Q: What does PET-OMAD-S (machine-learned potential) give for Ta5As6 (No. 193)?
A: The volume of the conventional unit cell (22 atoms) is 394.8 Å³.

Q: What does MACE-MPA-0 (machine-learned potential) give for NiIr2Si6 (Immm)?
A: The volume of the conventional unit cell is 268.4 Å³, the number of atoms in the cell is 18 and the volume per atom is 14.91 Å³.

Task: estimate the r²SCAN result for Y6In2CN (P4/mmm).
Answer: volume of the conventional unit cell (10 atoms) 230.2 Å³

Task: estimate the GGA-PBEsol result for ZrNi4Zn (No. 216).
Answer: volume of the conventional unit cell 298.5 Å³ and number of atoms in the cell 24

Task: estimate the GGA-PBEsol result for CsK2YNb2O8 (No. 164).
Answer: volume of the conventional unit cell (14 atoms) 254.6 Å³

Task: estimate the MACE-MPA-0 (machine-learned potential) result for Y2MoN2O2 (No. 187).
Answer: volume of the conventional unit cell 101.7 Å³ and number of atoms in the cell 7

Q: What does rSCAN give for cubic CaTiO3?
A: The volume of the conventional unit cell is 57.21 Å³ and the number of formula units Z is 1.

Q: What does PET-OMAD-S (machine-learned potential) give for HfTa (Fd-3m)?
A: The volume of the conventional unit cell (Z = 8) is 307.8 Å³.

Task: estimate the GGA-PBEsol result for Ca2MgTe3 (Immm).
Answer: volume of the conventional unit cell (Z = 2) 352.9 Å³

Q: What does SevenNet-l3i5 (machine-learned potential) give for Sc4InGaN2 (No. 187)?
A: The volume of the conventional unit cell is 132.5 Å³ and the number of formula units Z is 1.

Task: estimate the PET-OMAD-S (machine-learned potential) result for BiNb2PS4 (No. 164).
Answer: volume of the conventional unit cell 155.8 Å³ and number of atoms in the cell 8

Q: What does r²SCAN give for AgCu5 (No. 155)?
A: The volume of the conventional unit cell (hexagonal axes) is 224.7 Å³ and the number of formula units Z is 3.

Task: estimate the B3LYP result for orthorhombic CsPbBr3.
Answer: volume of the conventional unit cell 867.0 Å³ and number of formula units Z 4

Q: What does PET-OMat-S (machine-learned potential) give for Ti3Cu2Al (No. 59)?
A: The volume of the conventional unit cell (Z = 2) is 180.7 Å³ and the volume per atom is 15.06 Å³.

Q: What does GGA-PBEsol give for TaMoGe2Si2 (No. 12)?
A: The volume of the conventional unit cell is 175.6 Å³ and the number of formula units Z is 2.

Q: What does r2SCAN+rVV10 give for C8H8O14P2Sn4 (No. 14)?
A: The volume of the conventional unit cell (72 atoms) is 873.4 Å³.

Q: What does SevenNet-0 (machine-learned potential) give for MgPdGa (No. 189)?
A: The volume of the conventional unit cell is 151.6 Å³ and the number of atoms in the cell is 9.

Task: estimate the GGA-PBEsol result for In2Ga2AlAs2P3 (No. 8).
Answer: volume of the conventional unit cell 462.4 Å³ and number of formula units Z 2

Q: What does PET-OMat-S (machine-learned potential) give for MgCd2ZnS4 (No. 8)?
A: The volume of the conventional unit cell is 381.5 Å³ and the number of atoms in the cell is 16.

Q: What does GFN1-xTB (tight binding) give for SiC (No. 8)?
A: The volume of the conventional unit cell is 134.6 Å³ and the number of atoms in the cell is 12.

Q: What does MACE-MPA-0 (machine-learned potential) give for Ga2B4As3Bi3 (No. 156)?
A: The volume of the conventional unit cell is 243.5 Å³ and the number of formula units Z is 1.

Task: estimate the r²SCAN result for Cd2HgS3 (No. 156).
Answer: volume of the conventional unit cell (6 atoms) 154.1 Å³ and volume per atom 25.68 Å³

Task: estimate the LDA result for PdCu6Ge (No. 187).
Answer: volume of the conventional unit cell (Z = 1) 94.89 Å³ and volume per atom 11.86 Å³

Q: What does r2SCAN+rVV10 give for Ca2Ge2ICl5 (No. 166)?
A: The volume of the conventional unit cell (hexagonal axes) is 1727 Å³ and the number of atoms in the cell is 60.